We ran HSE06 on the La–Al complex (LaZr–AlZr) in ordered Hf<sub>0.5</sub>Zr<sub>0.5</sub>O<sub>2</sub> (space group No. 7) (ordered alloy phase) (remark: the host may rearrange around Al_Zr–La_Zr(0); shallow levels aren't counted) and found that its upper limit of the stable charge-state range is 0 e.

When Li<sub>2</sub>HfSe<sub>2</sub>S (space group No. 71) is calculated with r2SCAN, the effective mass of holes in the a direction is 0.16 m_0, the effective hole mass parallel to b is 0.77 m_0 and the m*<sub>h</sub>,∥c is 1.2 m_0.